Ca2AlNbO6 (P21/c) by r²SCAN -> optical dielectric constant 4.22
cesium barium cerium fluoride Cs2BaCeF8 (#119) by r2SCAN with spin–orbit coupling -> valence-band spin-splitting energy 17 meV, conduction-electron spin splitting 2 meV
magnesium gallium rhodium oxide MgGaRhO4 (#74) by r²SCAN -> electron Fröhlich parameter α_e 0.996, stabilisation energy of the electron polaron 73 meV, e⁻ polaron eff. mass 0.65 m_e, hole Fröhlich coupling constant 1.85, binding energy of the hole polaron 137 meV, m_pol (holes) 2.7 m_e
K2Cd(SeO4)2·2H2O (#2) by r²SCAN -> shear modulus 14.5 GPa, elastic modulus (E) 38.1 GPa, Poisson's ratio ν 0.32, calculated density 3.42 g/cc, bulk modulus (K) 32.3 GPa, universal anisotropy factor A_U 1.4
lutetium nickel germanide LuNiGe2 (#63) by r²SCAN (remark: metallic, and in good metals electrons carry most of the heat) -> κ_el at room temperature from the Wiedemann–Franz relation 28 W/m·K, bulk/shear modulus ratio 3.21, speed of sound (longitudinal) 4.16 km s⁻¹, speed of sound (transverse waves) 1.95 km s⁻¹, mean acoustic wave velocity 2.19 km s⁻¹, Debye temperature T_D 255 K, κ_min 0.68 W/m·K
Cu5Ga intermetallic (#65) by MACE-MPA-0 (machine-learned potential) (remark: without LO-TO splitting) -> highest phonon wavenumber at q = 0 (without LO–TO splitting) 218 cm-1
MgZn2O3 (P3m1), +1.5% biaxial strain in the (0001) plane by r²SCAN -> unit-cell parameter a 3.276 Å, lattice parameter c 7.787 Å, calculated density 4.660 g/cc, mean NN distance 1.979 Å, d_min(O–first shell) 1.976 Å, largest O–ligand distance in the first coordination shell 1.996 Å
amorphous hafnium strontium aluminum barium oxide (Sr/(Hf+Sr+Al+Ba) = 0.22, Al/(Hf+Sr+Al+Ba) = 0.2, Ba/(Hf+Sr+Al+Ba) = 0.1) by r²SCAN (remark: a learned potential made the glass) -> ε_s 14.0
Ni4Rh3Ir4 intermetallic (#71), Ir-193 Moessbauer spectrometry by r²SCAN -> mean isomer shift δ with respect to metallic iridium 0.72 mm/s
BaPd2Sn intermetallic (#166) by WC -> density of states within about 0.2 eV of the Fermi energy 0.614 states/eV per atom, ⟨v_F⟩ 5.848 10⁵ m/s
lutetium gallium bromide LuGaBr (#164) by r²SCAN -> calculated density 7.05 g/cc, decomposition energy ΔE_d (compound minus competing phases) 16 meV per atom, atomisation energy per atom 4.11 eV per atom, total DOS at the Fermi energy 0.10 per eV per atom
sodium dysprosium telluride NaDyTe2 (#166) by r2SCAN+rVV10 shifted to the HSE06 gap -> static refractive index n(0) 2.60, optical dielectric constant 6.77, n at 589 nm 2.90, Δn (long-wavelength limit) 0.170, birefringence Δn at 589 nm 0.296, photon energy at which the direct absorption coefficient reaches 1 μm⁻¹ 2.98 eV
InAsS4 (#82), Ru substituting for As, site fraction 1/5 by GGA-PBEsol -> ΔE_sub 0.8 eV
MgK2Cl2I2 (#139) by GGA-PBEsol -> directionally averaged hole effective mass (harmonic mean) 1.026 m_e, polycrystalline shear modulus in the Voigt-Reuss-Hill approximation 9.51 GPa, E_VRH 24.39 GPa, elastic stiffness constant C11 40.59 GPa, elastic stiffness constant C12 14.68 GPa, elastic stiffness constant C13 8.17 GPa
OsRhPtNi intermetallic (#47), +3.6% isotropic strain within the (010) plane by MVS -> density of states within about 0.2 eV of the Fermi energy 1.528 states/eV per atom, ⟨v_F⟩ 2.840 10⁵ m/s
argon(111) with a molybdenum(100) overlayer, lattice match 4 by r2SCAN+rVV10 (remark: this method failed a lab check: work of separation) -> separation work 0.175 J/m²
interface between gold(001) and sodium chloride (001) by r2SCAN+rVV10 (remark: this method failed a lab check: a work of adhesion's change between two substrates) -> ideal work of separation (W_sep) 0.440 J/m², min(W_sep, 2γ_metal) 0.444 J/m², wetting angle 133 degrees
CoCu8 (I4/mmm), on the lattice of CoNi8 by GGA-PBEsol (remark: without LO-TO splitting) -> highest phonon wavenumber at q = 0 (without LO–TO splitting) 283 cm-1
calcium germanide Ca3Ge (#63) by r²SCAN -> electric field gradient asymmetry η at the germanium nucleus 1
YBiO4 (P2/c) by G0W0 with spin-orbit coupling -> calculated band gap E_g 2.3 eV
ordered Cd0.25Zn0.75Se (#215), Se on the Cd site by r2SCAN with HSE06 band edges (remark: further charges may be stable) -> no. of unpaired electrons for defect charge +2 0.00, no. of unpaired electrons for defect charge +1 1, no. of unpaired electrons for defect charge 0 0.00, no. of unpaired electrons for defect charge -2 0.00
V2O9Se2 (#14), Cl substituting for O, 4e (0.06, 0.54, 0.84) by HSE (remark: further charges may be stable) -> donor level (0/+) above E_v 2.06 eV, donor level (0/+) below E_c 1.25 eV
SiPN3 (Cc) by r²SCAN -> shear modulus 116 GPa, elastic modulus (E) 275 GPa, Poisson's ratio ν 0.19, calculated density 2.99 g/cc, bulk modulus (K) 144 GPa, universal anisotropy factor A_U 0.58
Ni3Mo2O11Te (#12), evaluated at temperature T = 600 K by r2SCAN+U -> a-axis phonon thermal conductivity κ_ph 2.8 W/m·K, κ_lat (b axis) 2.6 W/m·K, κ_lat (c axis) 2.1 W/m·K